DFT results

At the DFT-PBE level, ScGaAl2S6 (R3) shows a unit-cell volume (hexagonal axes) of 565.9 Å³ and a number of atoms in the cell of 30.
According to GFN1-xTB (tight binding), Nb12Se3S (Fm-3) has a unit cell volume of 1239 Å³ and a number of formula units Z of 4.